First-principles data

crystal; space group; theory; wavelength (dip in reflectance) [nm]; reflectance (dip in reflectance) [%]
rhombohedral Sc2Hf2Rh3; R-3m; r2SCAN meta-GGA; 440; 35
tetragonal Pt9AgGa2; P4/mmm; r2SCAN meta-GGA; 700; 62
cubic MoFeRuZn; F-43m; r2SCAN meta-GGA; 650; 57
Ta; Pm-3n; r2SCAN meta-GGA; 440; 51
MgNi2Ge2; I4/mmm; r2SCAN meta-GGA; 460; 37
cubic YNi7O12; Im-3; r²SCAN+U; 560; 24
tetragonal PtAuIn4; P4/mmm; r2SCAN meta-GGA; 550; 48
Ag3Zn4; P63/m; r2SCAN meta-GGA; 520; 56
W3Te4; R-3; r²SCAN+rVV10; 470; 33
BaAu7Ge2; Cmmm; r2SCAN meta-GGA; 520; 41
Sc6Ir5Cu; Cmmm; r2SCAN meta-GGA; 400; 29
tetragonal Mg5AuIn; P4/mmm; r2SCAN meta-GGA; 540; 68
tetragonal La2CoInGa; P4/mmm; r2SCAN meta-GGA; 610; 51
Mg4Ni; I4/m; r2SCAN meta-GGA; 700; 65
cubic La3CoIn; Pm-3m; r2SCAN meta-GGA; 400; 45
orthorhombic Ba2Zn3Si; Fmmm; r2SCAN meta-GGA; 480; 36
orthorhombic Ca5In2Si2; Cmce; r2SCAN meta-GGA; 550; 42
tetragonal Hf3Pt12Ga; P4/mmm; r2SCAN meta-GGA; 510; 53
hexagonal NbRhGe; P-6m2; r2SCAN meta-GGA; 620; 53
cubic CuGa2; Fm-3m; r2SCAN meta-GGA; 620; 50
tetragonal ordered SrIn2.5Ga1.5; P-4m2; r2SCAN meta-GGA; 560; 59
hexagonal CaTaB4; P6/mmm; r2SCAN meta-GGA; 450; 38
La4SiBiTe2; P2/m; r²SCAN+rVV10; 620; 31
monoclinic ScHf4Ti; C2; r2SCAN meta-GGA; 720; 53
cubic ScNiAuIn; F-43m; r2SCAN meta-GGA; 460; 39
orthorhombic Y2IrAs; Amm2; r2SCAN meta-GGA; 670; 39
trigonal CsCd2F6; P-31m; r2SCAN meta-GGA; 600; 21
orthorhombic LaIrSb2; Cmmm; r²SCAN+rVV10; 420; 44
orthorhombic NbNiRuRh; Pmmm; r2SCAN meta-GGA; 410; 62
orthorhombic MgCu3Si2; Immm; r2SCAN meta-GGA; 570; 33
rhombohedral V2AuC; R-3m; r2SCAN meta-GGA; 740; 56
trigonal Zr2Rh3Zn; P-3m1; r2SCAN meta-GGA; 550; 41